{"formula": "Rb2GeBr2I2", "sg": "I4/mmm", "case": "-2% biaxial strain in the (001) plane", "xc": "LAK", "volume [Å³/atom]": 39}
{"formula": "WSSe", "sg": "R3m", "case": "+1% biaxial strain parallel to (0001)", "xc": "rev-vdW-DF2", "volume [Å³/atom]": 20}
{"formula": "Zr4RhCu", "sg": "Cmmm", "xc": "r2SCAN", "volume [Å³/atom]": 19}
{"formula": "titanium vanadium carbide Ti4VC4", "sg": "C2/m", "xc": "r2SCAN", "volume [Å³/atom]": 11}
{"formula": "Y-Ag-Au-Ga compound Y4Ag2AuGa", "sg": "R-3m", "xc": "r2SCAN", "volume [Å³/atom]": 23}
{"formula": "H8N2ClF", "sg": "F-43m", "xc": "MS2", "volume [Å³/atom]": 8}
{"formula": "lithium cadmium nickel fluoride Li2CdNiF6", "sg": "R3", "xc": "r2SCAN+U", "volume [Å³/atom]": 11}
{"formula": "Y-Cu-Ga compound Y2Cu2Ga3", "sg": "C2/m", "xc": "r2SCAN", "volume [Å³/atom]": 18}